First-principles data

- alpha-CaAlF5 [C2/c, no. 15]: at 0 K, the Pockels tensor maximum clamped Pockels coefficient r^S 0.00 pm/V, constant-strain n³r normalised by the permittivity along the field for the most favourable direction 0.00 pm/V, maximum clamped electro-optic figure of merit n³r 0.00 pm/V
- tetragonal Cs2BrClF2 [I4mm, no. 107]: at 0 K, r²SCAN maximum clamped Pockels coefficient r^S 19.41 pm/V, maximum clamped electro-optic figure of merit n³r 122.5 pm/V, constant-strain n³r normalised by the permittivity along the field for the most favourable direction 9.93 pm/V
- tetragonal PbScO2F [P4mm, no. 99]: at 0 K, r²SCAN maximum clamped Pockels coefficient r^S 1.20 pm/V, maximum clamped electro-optic figure of merit n³r 10.4 pm/V, maximum clamped n³r/ε (ε along the applied field) 1.05 pm/V
- monoclinic silver niobium oxide Ag2Nb4O11 [Cc, no. 9]: at 0 K, r²SCAN maximum clamped Pockels coefficient r^S 75.14 pm/V, constant-strain n³r normalised by the permittivity along the field for the most favourable direction 9.39 pm/V, maximum clamped electro-optic figure of merit n³r 1194.6 pm/V
- orthorhombic LaBiS2Cl2 [Pmn2_1, no. 31]: at 0 K, r²SCAN maximum clamped Pockels coefficient r^S 5.85 pm/V, maximum clamped electro-optic figure of merit n³r 68.8 pm/V, maximum clamped n³r/ε (ε along the applied field) 6.73 pm/V
- rhombohedral lithium vanadium molybdenum oxide LiVMoO6 [R3, no. 146]: at 0 K, r²SCAN+rVV10 maximum clamped Pockels coefficient r^S 26.65 pm/V, maximum clamped electro-optic figure of merit n³r 333.2 pm/V, maximum clamped n³r/ε (ε along the applied field) 19.81 pm/V
- orthorhombic RbH2Br2Cl [Imm2, no. 44]: at 0 K, r²SCAN+rVV10 maximum clamped Pockels coefficient r^S 14.65 pm/V, maximum clamped electro-optic figure of merit n³r 66.3 pm/V, constant-strain n³r normalised by the permittivity along the field for the most favourable direction 6.08 pm/V
- rhombohedral lithium silver niobium oxide Li3AgNb4O12 [R3, no. 146]: at 0 K, r²SCAN+rVV10 maximum clamped Pockels coefficient r^S 54.36 pm/V, maximum clamped electro-optic figure of merit n³r 699.1 pm/V, maximum clamped n³r/ε (ε along the applied field) 10.30 pm/V
- orthorhombic strontium calcium titanium oxide SrCaTi2O6 [Pmc2_1, no. 26]: at 0 K, r²SCAN+rVV10 maximum clamped Pockels coefficient r^S 64.09 pm/V, maximum clamped electro-optic figure of merit n³r 820.0 pm/V, maximum clamped n³r/ε (ε along the applied field) 7.28 pm/V
- rhombohedral Cs2KSbF6 [R3, no. 146]: at 0 K, r²SCAN maximum clamped Pockels coefficient r^S 3.62 pm/V, maximum clamped electro-optic figure of merit n³r 13.1 pm/V, maximum clamped n³r/ε (ε along the applied field) 1.58 pm/V
- tetragonal AgGaSiSe4 [I-4, no. 82]: at 0 K, r²SCAN maximum clamped Pockels coefficient r^S 5.17 pm/V, maximum clamped electro-optic figure of merit n³r 86.5 pm/V, constant-strain n³r normalised by the permittivity along the field for the most favourable direction 9.36 pm/V
- alpha-CdSO4 [Pmn2_1, no. 31]: at 0 K, r²SCAN maximum clamped Pockels coefficient r^S 1.99 pm/V, maximum clamped n³r/ε (ε along the applied field) 1.27 pm/V, maximum clamped electro-optic figure of merit n³r 10.3 pm/V